Computed values

compound	symmetry	case	theory	remark	result	experiment
MgGeP2	I-42d	-	HSE	-	calculated E_g^dir 2.07 eV	MgGeP2 (sphalerite, F-43m): band gap 2.0 eV
ZrIrPtCu	Pmmm	-	r²SCAN	-	d_NN(Pt–Cu) 2.73 Å; d_NN(Zr–Ir) 2.73 Å	-
CeUN₂H	P4/nmm	-	r²SCAN	-	Ce-site μ_spin magnitude (incl. SOC) 0.74 μB; U-site μ_spin magnitude (incl. SOC) 1.17 μB; net μ_spin (SOC) 2.58 μB per formula unit	-
BaYMg₂Au₄	R3̄m	-	r²SCAN	-	real part of the relative permittivity at 633 nm -7.5; optical dielectric constant (imaginary part, 633 nm) 11	-
Eu₃Ta₂N₆	I4/mmm	-	r²SCAN	-	optical reflectivity R at 450 nm 26 %; optical reflectivity R at 550 nm 29 %; optical reflectivity R at 633 nm 27 %; optical reflectivity R at 650 nm 26 %	-
TlCu₂BiCl₆	R3̄	-	SevenNet-0 (machine-learned potential)	-	elastic constant C44 4.35 GPa; Poisson's ratio from the Hill-averaged bulk and shear moduli 0.418; polycrystalline longitudinal sound velocity 2.456 km/s; polycrystalline transverse sound velocity 0.919 km/s; Debye temperature Θ_D from the average sound velocity 99.60 K	-
NaAgFeF6	P42nm	-	r2SCAN+U	-	EFG V_zz (Fe) -3.47 ×10²¹ V/m²; EFG asymmetry parameter η at the Fe site 0.69	-
IGZO	R3m	point defect Pb_Zn	DD-RSH-CAM	further charges may be stable	E(2+/+) - E_VBM 3.08 eV; E_CBM - E(2+/+) 1.39 eV; E(+/0) - E_VBM 3.31 eV; E_CBM - E(+/0) 1.16 eV	-
yttrium hypocarbide electride	R3̄m	(0001)-plane biaxial strain: +1.6%	PET-OMAD-S (machine-learned potential)	-	lowest zone-center optical phonon frequency (negative if imaginary) 126.8 cm⁻¹	-
Au₂HgGeTe₄	I4̄2m	-	OFR2	-	average volume per atom 31.0 Å³ per atom	-
BeAgAuGeS₄	I4̄	-	r²SCAN	-	calculated VBM–CBM gap 0.78 eV	-
Bi6O5F8	P1	-	r²SCAN	-	B/G 1.70; longitudinal wave velocity 3.56 km/s; shear sound velocity 2.04 km/s; average sound velocity 2.27 km/s; Debye temp. 274 K; minimum phonon thermal conductivity 0.70 W/m-K	-
amorphous antimony-tellurium (54 at.% Sb and 46 at.% Te)	-	-	r2SCAN+rVV10	a learned potential made the glass; this method failed its lab check; its conductivities tend to be low	Allen–Feldman thermal conductivity κ_AF at T = 100 K 0.160 W/m-K; Allen–Feldman thermal conductivity κ_AF at T = 150 K 0.167 W/m-K; Allen–Feldman thermal conductivity κ_AF at T = 200 K 0.169 W/m-K; Allen–Feldman thermal conductivity κ_AF at T = 250 K 0.170 W/m-K; Allen–Feldman thermal conductivity κ_AF at T = 400 K 0.172 W/m-K; Allen–Feldman thermal conductivity κ_AF at T = 500 K 0.172 W/m-K	-
1L-Mo₀.₅W₀.₅Se₂/1L-MoS₂	-	-	r2SCAN+rVV10 with HSE06 band edges	this method failed a lab check: barrier for holes	VBM of MoS₂ relative to Mo₀.₅W₀.₅Se₂ -0.793 eV	-
Hf5ZnIn4	P4/mmm	-	r²SCAN	-	L* 75; redness (a*) 0.00; b* (CIELAB color) 3; C* 3	-
RbYS₂	R3̄m	point defect Yᵢ	r2SCAN+rVV10 with HSE06 band edges	further charges may be stable	emission bandwidth at room temperature for hole capture by a center of charge +2 0.32 eV	-